Simulation summary

Formula, Symmetry, Theory, Result
monoclinic CGeSi4Sn2, No. 6, DFT-r2SCAN, unit cell volume 167.1 Å³; number of formula units Z 1
tetragonal Ba4Zn, No. 139, DFT-HSE06, unit cell volume (10 atoms) 537.4 Å³; volume per atom 53.74 Å³
tetragonal Al5P4Sb, No. 82, PET-OMAD-S (machine-learned potential), unit cell volume 437.7 Å³; number of formula units Z 2
ZrSnTe4, Imma, DFT-PBEsol, unit cell volume 747.0 Å³; number of formula units Z 4
Ba2V2O7, C2/m, r2SCAN+D3(BJ), unit cell volume 396.6 Å³; number of atoms in the cell 22
rhombohedral F3O3TeTl3, No. 146, DFT-PBEsol, "unit cell volume (hexagonal axes, Z = 3) 570.9 Å³"
NbSe2Br2, C2/m, r2SCAN+D3(BJ)-ATM, unit cell volume 520.8 Å³; number of atoms in the cell 20
orthorhombic Rh5Si3, No. 55, DFT-r2SCAN, unit cell volume 211.4 Å³; number of formula units Z 2
orthorhombic CdHgS3Zn, No. 44, Stillinger-Weber (force field), unit cell volume 277.2 Å³; number of atoms in the cell 12
tetragonal Al5Ni4Pt, No. 123, DFT-r2SCAN, unit cell volume (Z = 1) 122.6 Å³
orthorhombic B4CdCo4Pb, No. 65, DFT-PBE, unit cell volume 224.5 Å³; number of formula units Z 2
LaLuPt2, Amm2, BEEF-vdW, unit cell volume 190.4 Å³; number of formula units Z 2
monoclinic Mo4S6SeTe, No. 6, SevenNet-l3i5+D3(BJ) (machine-learned potential), unit cell volume 221.7 Å³; number of atoms in the cell 12
SnGeTe2, Cm, DFT-PBEsol, unit cell volume 227.1 Å³; number of formula units Z 2
MnFe, Imma, DFT-r2SCAN, unit cell volume (8 atoms) 104.4 Å³
tetragonal Al2CrGa, No. 139, DFT-r2SCAN, unit cell volume 117.9 Å³; number of formula units Z 2; volume per atom 14.73 Å³
C15 Ir2Th, -, DFT-r2SCAN, unit cell volume (Z = 8) 452.0 Å³; volume per atom 18.83 Å³
Cd2MgSeTe2, C2, PET-OMAD-S (machine-learned potential), unit cell volume 324.9 Å³; number of atoms in the cell 12
orthorhombic Ga11Hf19Os25, No. 42, DFT-r2SCAN, unit cell volume (Z = 4) 3553 Å³
KLaZr2O6, Imm2, SevenNet-l3i5 (machine-learned potential), unit cell volume 287.9 Å³; number of atoms in the cell 20; volume per atom 14.40 Å³
monoclinic Al2InSb3, No. 8, DFT-PBEsol, unit cell volume 742.8 Å³; number of formula units Z 4
tetragonal CuLa4Sb4, No. 115, DFT-r2SCAN, unit cell volume 286.3 Å³; number of formula units Z 1
orthorhombic CoNiPdPt, No. 47, DFT-PBE, unit cell volume (Z = 1) 53.58 Å³; volume per atom 13.39 Å³
triclinic RbSe6Si2Tl3, No. 1, DFT-PBEsol, unit cell volume (Z = 1) 350.9 Å³
rhombohedral AlB5N6, No. 146, DFT-PBE, "unit cell volume (hexagonal axes, 36 atoms) 240.5 Å³"
orthorhombic AgNi3, No. 65, DFT-PBE, unit cell volume (8 atoms) 101.3 Å³
tetragonal AlBa2O6Ta, No. 123, DFT-PBE, unit cell volume 132.6 Å³; number of atoms in the cell 10
orthorhombic Bi2SbSc3, No. 71, r2SCAN+rVV10, unit cell volume 314.6 Å³; number of atoms in the cell 12
hexagonal Ir2LiTc, No. 187, DFT-r2SCAN, unit cell volume 166.3 Å³; number of atoms in the cell 12
orthorhombic K3O13U4, No. 63, r2SCAN+U, unit cell volume (Z = 4) 1218 Å³
trigonal CTaZr, No. 157, optB86b-vdW, unit cell volume (Z = 3) 136.5 Å³
orthorhombic Al3Ti, No. 47, BEEF-vdW, unit cell volume (4 atoms) 64.87 Å³; volume per atom 16.22 Å³